Simulation summary

Compound & Symmetry & System & Functional & Remark & Result \\
\hline
BeCN2 & I-42d & electrons & r2SCAN with spin–orbit coupling & - & (PF/τ)_max (300 K, abs(S) ≥ 100 μV/K) 8.4 ×10¹⁰ W/(m K² s) \\
triclinic Te3SeO8 & P-1 & CB electrons & r2SCAN with spin–orbit coupling & - & maximum power factor per unit relaxation time (PF/τ) at room temperature 6.0 ×10¹⁰ W/(m K² s); maximum power factor per unit relaxation time (PF/τ) at 600 K 13 ×10¹⁰ W/(m K² s); maximum power factor per unit relaxation time (PF/τ) at 900 K 16 ×10¹⁰ W/(m K² s) \\
orthorhombic cadmium zinc selenide (Cd2ZnSe3) & Imm2 & p-type transport & HSE06 with spin–orbit coupling & - & (PF/τ)_max (600 K, abs(S) ≥ 100 μV/K) 23 ×10¹⁰ W/(m K² s) \\
orthorhombic BaCu2SiS4 & I222 & CB electrons & r2SCAN with spin–orbit coupling & - & (PF/τ)_max (300 K, abs(S) ≥ 100 μV/K) 2.9 ×10¹⁰ W/(m K² s); (PF/τ)_max (600 K, abs(S) ≥ 100 μV/K) 11 ×10¹⁰ W/(m K² s) \\
SnGeS3 & P21/c & holes & HSE06 with spin–orbit coupling & - & (PF/τ)_max (300 K, abs(S) ≥ 100 μV/K) 4.4 ×10¹⁰ W/(m K² s); (PF/τ)_max (600 K, abs(S) ≥ 100 μV/K) 13 ×10¹⁰ W/(m K² s) \\
Hg2SeS & I-42d & holes & r2SCAN with spin–orbit coupling & The undoped crystal's own electrons and holes change the coefficient by 10 μV/K or more up to 10¹⁹ per cm³ at 300 K, up to 10²⁰ at 600 K and up to 10²⁰ at 900 K, and the second set's often at heavier doping and lower temperature too. Those values, of which some even have their sign reversed, hang on the gap, and on giving electrons and holes the same relaxation time. r2SCAN can close a real gap. HSE06 gives these bands a gap of 0.01 eV & maximum power factor per unit relaxation time (PF/τ) at room temperature 12 ×10¹⁰ W/(m K² s); maximum power factor per unit relaxation time (PF/τ) at 600 K 34 ×10¹⁰ W/(m K² s); maximum power factor per unit relaxation time (PF/τ) at 900 K 59 ×10¹⁰ W/(m K² s) \\
AgBiMo2O8 & I-4 & electrons & HSE06 with spin–orbit coupling & - & maximum power factor per unit relaxation time (PF/τ) at room temperature 10 ×10¹⁰ W/(m K² s); maximum power factor per unit relaxation time (PF/τ) at 600 K 25 ×10¹⁰ W/(m K² s); maximum power factor per unit relaxation time (PF/τ) at 900 K 35 ×10¹⁰ W/(m K² s) \\
tetragonal rhodium tungsten oxide (Rh2WO6) & P42/mnm & CB electrons & HSE06 with spin–orbit coupling & - & maximum power factor per unit relaxation time (PF/τ) at room temperature 7.1 ×10¹⁰ W/(m K² s); maximum power factor per unit relaxation time (PF/τ) at 600 K 25 ×10¹⁰ W/(m K² s); maximum power factor per unit relaxation time (PF/τ) at 900 K 44 ×10¹⁰ W/(m K² s) \\
monoclinic tin vanadium oxide (SnV4O12) & C2 & CB electrons & r2SCAN with spin–orbit coupling & The electrons are so heavy that they may hop rather than move in bands, which the calculation assumes & maximum power factor per unit relaxation time (PF/τ) at room temperature 8.3 ×10¹⁰ W/(m K² s); maximum power factor per unit relaxation time (PF/τ) at 600 K 9.0 ×10¹⁰ W/(m K² s); maximum power factor per unit relaxation time (PF/τ) at 900 K 9.3 ×10¹⁰ W/(m K² s) \\
monoclinic Au2SbS2 & C2/m & p-type transport & r2SCAN with spin–orbit coupling & The undoped crystal's own electrons and holes change the coefficient by 10 μV/K or more up to 10¹⁸ per cm³ at 600 K and up to 10¹⁹ at 900 K, and the second set's often at heavier doping and lower temperature too. Those values, of which some even have their sign reversed, hang on the gap, and on giving electrons and holes the same relaxation time. r2SCAN usually makes a gap too narrow. HSE06 gives these bands a gap of 1.18 eV & maximum power factor per unit relaxation time (PF/τ) at room temperature 12 ×10¹⁰ W/(m K² s); maximum power factor per unit relaxation time (PF/τ) at 600 K 29 ×10¹⁰ W/(m K² s); maximum power factor per unit relaxation time (PF/τ) at 900 K 39 ×10¹⁰ W/(m K² s) \\
tetragonal hafnium zirconium platinum antimonide (HfZr2Pt4Sb4) & I-42m & p-type transport & r2SCAN with spin–orbit coupling & The undoped crystal's own electrons and holes change the coefficient by 10 μV/K or more up to 10¹⁸ per cm³ at 900 K, and the second set's often at heavier doping and lower temperature too. Those values hang on the gap, and on giving electrons and holes the same relaxation time. HSE06 gives these bands a gap of 1.15 eV & (PF/τ)_max (300 K, abs(S) ≥ 100 μV/K) 14 ×10¹⁰ W/(m K² s) \\
GaAlP2 & P-4m2 & holes & HSE06 with spin–orbit coupling & - & maximum power factor per unit relaxation time (PF/τ) at room temperature 18 ×10¹⁰ W/(m K² s); maximum power factor per unit relaxation time (PF/τ) at 600 K 50 ×10¹⁰ W/(m K² s); maximum power factor per unit relaxation time (PF/τ) at 900 K 88 ×10¹⁰ W/(m K² s) \\